Q: What does r2SCAN give for V4AuGaC2 (P-6m2)?
A: The unit cell volume (Z = 1) is 96.56 Å³.

Q: What does SevenNet-0 (machine-learned potential) give for Al3Sb2As (P3m1)?
A: The volume of the unit cell is 167.0 Å³ and the number of atoms in the cell is 6.